## cubic Lu3Cu3Sb4 (I-43d, #220)
r²SCAN results
net magnetic moment μ: 0.00 μB/atom

## moissanite-6H (silicon carbide)
HSE06@PBE results
computed minimum direct band gap: 4.187 eV
measured: SiC (cubic, F-43m): smallest direct gap 6.0 eV (300 K)

## L12 TaIr3 (Pm-3m)
r²SCAN results
formation energy from the elements: -0.75 eV atom⁻¹

## MnPO4 (C2/c)
r²SCAN results
largest atomic magnetic moment: 3.25 μB
saturation magnetization: 0.71 T
energy advantage of parallel spin alignment over the best alternative arrangement: 3 meV per magnetic atom

## trigonal TiAgGa2 (P3m1, #156)
r²SCAN results
remark: doubtful
mean magnitude of the group velocity on the Fermi surface: 2.485 10⁵ m/s

## tetragonal MgMo2B2 (P4/mbm, #127)
GGA-PBEsol results
volume: 11.2 Å3/atom

## SnSi5 (I-4m2)
GFN1-xTB (tight binding) results
lowest optical phonon frequency at Γ (imaginary shown as negative): 66.49 cm^-1

## cubic CdMgGa4O8 (F-43m, #216), (001) plane strained biaxially by -2%
PBE+D3 results
electron effective mass m*: 0.25 m0